Simulation summary

Task: estimate the r2SCAN result for a neutral P vacancy in In3AlP4 (P-43m) (P-rich).
Answer: E$_f$ (unrelaxed) 3.85 eV and ΔM$_{net}$ 1 μB

Q: What does r2SCAN give for BaBrF$_5$Pb$_2$ (P4/nmm)?
A: The first-neighbor distance r(Pb–F) is 2.30 angstrom, the first-neighbor distance r(Ba–F) is 2.78 angstrom and the first-neighbor distance r(Pb–Br) is 3.45 angstrom.